[r2SCAN+rVV10] cadmium sulfide (CdS) in P63/mmc: unit cell volume = 81.78 Å³, number of formula units Z = 2
[DFT-r2SCAN] B2 AuCd in Pm-3m: unit-cell volume (Z = 1) = 37.69 Å³
[PET-OMAD-S (machine-learned potential)] PtCd2SSe2 in P-3m1: conventional cell volume (Z = 1) = 119.8 Å³
[DFT-PBEsol] CaIn2S4 in I422: unit cell volume = 330.6 Å³, number of atoms in the cell = 14
[r2SCAN+rVV10] bismuth gallium selenide BiGaSe3 in R3m: unit cell volume (hexagonal axes, Z = 3) = 380.3 Å³
[RPBE] antifluorite Li2S in Fm-3m: unit cell volume = 194.8 Å³, number of formula units Z = 4
[HSEsol] SiPN in Pnma: unit-cell volume = 165.5 Å³, number of atoms in the cell = 12, volume per atom = 13.79 Å³
[revTPSS] CsCaHClF in Pmmm: conventional cell volume (Z = 1) = 121.7 Å³, volume per atom = 24.33 Å³
[DFT-PBEsol] magnesium cadmium telluride Mg3CdTe4 in P-43m: unit cell volume = 267.5 Å³, number of formula units Z = 1
[DFT-PBE] strontium hafnium zirconium oxide Sr2HfZrO6 in P4/mbm: unit-cell volume = 281.5 Å³, number of formula units Z = 2
[DFT-PBEsol] sodium calcium arsenide NaCaAs in F-43m: unit-cell volume (12 atoms) = 325.7 Å³
[DFT-PBEsol] Li4Sc4Te7Se in R3m: unit-cell volume (hexagonal axes) = 1216 Å³, number of atoms in the cell = 48